Ag2MgSiS4 (I-4), Ni on Mg's site / r²SCAN with HSE06 band edges (remark: further charges may be stable) / photoluminescence linewidth at 300 K for recombination of a valence-band hole with the defect in charge state -1: 0.28 eV
1T-tin(IV) selenide, Ga substituting for Sn / r²SCAN+rVV10 with HSE06 band edges / emission linewidth at 300 K for electron capture by the 0 charge state: 0.32 eV
sodalite-type Mg4P6N12S, C substituting for N / r²SCAN with HSE06 band edges / emission linewidth at 300 K for electron capture by the 0 charge state: 0.69 eV
tetragonal CaMg3SiN4 (I41/a), Sm substituting for Ca / r²SCAN with HSE06 band edges (remark: further charges may be stable) / photoluminescence linewidth at 300 K for recombination of a valence-band hole with the defect in charge state 0: 0.51 eV